Calculated properties

* NiWSe2Cl2 [P3m1, no. 156], temperature: 300: Boltzmann equation in r²SCAN+rVV10 average frequency-normalised phonon broadening at 300 K from r2SCAN including dispersion interactions 0.6 %, ratio of coherence conductivity κc to total lattice thermal conductivity κL at 300 K (BTE with the r2SCAN functional) 0.48 %